DFT results

CoLa2CaSr (space group P4/mmm, no. 123) by DFT (r2SCAN) -> Vzz(Co) -8.60 ×10²¹ V/m², EFG asymmetry (Co) 0.00, absolute value of eQV_zz/h at the cobalt nucleus 87.4 MHz, highest pure quadrupole resonance frequency of cobalt 18.7 MHz
amorphous Ge0.9Zn0.1O1.9 on GaN by DFT (r2SCAN) (remark: a learned potential made the glass) -> insulator density 3.709 g/cc, high-frequency dielectric constant of the insulator 2.648
AlIrTiMg (space group F-43m, no. 216) by r2SCAN shifted to the HSE06 gap -> linear absorption coefficient (direct transitions, 589 nm) 22 per μm, limiting efficiency of a 0.5-micrometre-thick solar cell based on the direct absorption spectrum 21.0 %
PdPt4Fe (space group P4/mmm, no. 123), (110)-oriented surface, slab thickness = 7.7 Å by hybrid DFT (HSE06) -> calculated band gap 0.00 eV
Cs2LiAlCl6 (space group Fm-3m), on the lattice of Cs2LiScCl6 by hybrid DFT (HSE06) -> mean NN distance 2.667 Å, average distance from the Al site to its 6 nearest neighbors 2.362 Å
CsCl-type ZnLa, (110)-oriented surface by r2SCAN+rVV10 -> WF 2.97 eV
GaCa2GeN (space group P21/m, no. 11), calculated at 600 K by DFT (r2SCAN) -> median group speed of heat-carrying modes in the direction of best heat conduction 2.2 km s⁻¹, median relaxation time τ of the heat carriers in the direction of maximum thermal conductivity 3.8 ps
Ga2AgLa (space group Pnma, no. 62) by DFT (r2SCAN) -> nearest-neighbour Ga–Ga distance 2.68 Å, closest Ag–Ga contact distance 2.76 Å, closest La–Ga contact distance 3.11 Å